Calculated properties

Q: What does r²SCAN give for Ag2In4Ga (space group C2/m)?
A: The colour CIELAB (L*) is 92, the colour CIELAB (a*) is 0.00, the colour CIELAB (b*) is 1 and the colour CIELAB (C*) is 1.

Q: What does r²SCAN give for Sc4RhZn2Ga (space group R-3m, rhombohedral)?
A: The colour CIELAB (L*) is 73, the colour CIELAB (a*) is 2, the colour CIELAB (b*) is 4 and the colour CIELAB (C*) is 4.

Task: estimate the r²SCAN result for InGa (space group P21/m, monoclinic).
Answer: colour CIELAB (L*) 93, colour CIELAB (a*) 1, colour CIELAB (b*) -1 and colour CIELAB (C*) 1

Task: estimate the r²SCAN result for Ca2ScRh7As3 (space group I-4m2).
Answer: colour CIELAB (L*) 79, colour CIELAB (a*) 3, colour CIELAB (b*) 1 and colour CIELAB (C*) 3